Computed values

Crystal & Space group & Functional & Remark & Result \\
\hline
rock-salt GeS & Fm-3m & DFT-PBEsol & - & cell volume V (8 atoms) 152.1 Å³; volume per atom 19.01 Å³ \\
L10 FePt & P4/mmm & DFT-PBEsol & - & volume of the conventional unit cell 26.81 Å³; number of atoms in the cell 2 \\
rhombohedral Mg$_2$ScPd$_9$ & R$\bar{3}$m & PET-OMat-S (machine-learned potential) & - & unit cell volume (hexagonal axes) 625.1 Å³; number of formula units Z 3 \\
orthorhombic Ca$_2$LaPt$_2$PdGa$_3$ & Amm2 & DFT (r2SCAN) & - & unit-cell volume (18 atoms) 368.6 Å³; volume per atom 20.48 Å³ \\
orthorhombic RbH$_2$AsO$_4$ & Fdd2 & DFT (r2SCAN) & - & unit cell volume 917.1 Å³; number of formula units Z 8 \\
rhombohedral LaPtNiSn & R3m & PET-OMat-S (machine-learned potential) & - & unit-cell volume (hexagonal axes) 260.1 Å³; number of atoms in the cell 12 \\
trigonal YIn$_2$Ga$_3$N$_6$ & P31m & DFT-PBEsol & - & cell volume V 164.8 Å³; number of formula units Z 1; volume per atom 13.73 Å³ \\
hexagonal BaIn$_2$ & P6/mmm & DFT (r2SCAN) & - & unit cell volume (3 atoms) 108.9 Å³; volume per atom 36.29 Å³ \\
seifertite (SiO$_2$) & - & PET-OMAD-S (machine-learned potential) & - & conventional cell volume (12 atoms) 92.69 Å³ \\
monoclinic PtPd$_2$NiGe$_4$ & Pm & PET-OMat-S (machine-learned potential) & - & conventional cell volume 128.1 Å³; number of formula units Z 1 \\
tetragonal Ru$_4$CoPtAl$_6$ & P4/mmm & DFT (r2SCAN) & - & unit cell volume (Z = 1) 157.4 Å³ \\
hexagonal Ba$_3$InB$_9$O$_{18}$ & P6$_3$/m & DFT (r2SCAN) & - & unit-cell volume (62 atoms) 735.3 Å³ \\
rhombohedral MgSe & R3m & hybrid DFT (HSE06) & - & unit cell volume (hexagonal axes, Z = 9) 472.9 Å³; volume per atom 26.27 Å³ \\
ScGa2AlN4 & Pm & DFT (LDA) & - & unit-cell volume 92.39 Å³; number of formula units Z 1; volume per atom 11.55 Å³ \\
MgNiBr4 & C2/m & r2SCAN+rVV10 & - & unit cell volume (12 atoms) 298.8 Å³ \\
rhombohedral Ba$_4$IrO$_6$ & R$\bar{3}$c & r2SCAN+rVV10 & - & volume of the conventional unit cell (hexagonal axes, 66 atoms) 1132 Å³; volume per atom 17.15 Å³ \\
Ba3Au4Cu2 & C2/m & DFT-PBEsol & - & unit-cell volume 468.0 Å³; number of formula units Z 2 \\
rhombohedral GaAl$_4$As$_5$ & R3m & PET-OMat-S (machine-learned potential) & - & volume of the unit cell (hexagonal axes) 707.9 Å³; number of formula units Z 3; volume per atom 23.60 Å³ \\
tetragonal Cu$_2$BeSiSe$_4$ & I$\bar{4}$ & DFT (r2SCAN) & - & unit cell volume 314.4 Å³; number of formula units Z 2 \\
rhombohedral B$_6$P & R$\bar{3}$m & LAK & - & cell volume V (hexagonal axes) 370.0 Å³; number of atoms in the cell 42 \\
hexagonal NaHg$_2$ & P6/mmm & LAK & - & volume of the conventional unit cell 89.42 Å³; number of atoms in the cell 3 \\
monoclinic Sc$_2$ThS$_4$ & C2/m & DFT (r2SCAN) & - & unit cell volume 313.5 Å³; number of atoms in the cell 14; volume per atom 22.39 Å³ \\
Si5Ge3 & P-43m & SevenNet-0 (machine-learned potential) & - & cell volume V 172.1 Å³; number of formula units Z 1 \\
Sb2AlP2As & P3m1 & MACE-MPA-0+D3(BJ) (machine-learned potential) & doubtful: it relaxed to a cell whose proportions differ from the given one's by over 8% & unit cell volume 166.1 Å³; number of atoms in the cell 6; volume per atom 27.69 Å³ \\